First-principles data

| Compound | Space group | Functional | Cp at 300 K (MLIP) [J/(mol K)] |
|---|---|---|---|
| Mg2ZrNi9B6 | C222 | a learned potential, quasi-harmonic to first order, at constant pressure, on a structure that the potential relaxed and DFT didn't | 369 |
| CaPb3Te4 | Pm-3m | PET-OMAD, quasi-harmonic to first order, at constant pressure (on a structure that the potential relaxed and DFT didn't) | 202.4 |
| MgPd3 | Pm-3m | a learned potential, quasi-harmonic to first order, at constant pressure, on a structure that the potential relaxed and DFT didn't | 96.4 |
| CaY2Te4 | C2/m | a learned potential, quasi-harmonic to first order, at constant pressure, on a structure that the potential relaxed and DFT didn't | 170.8 |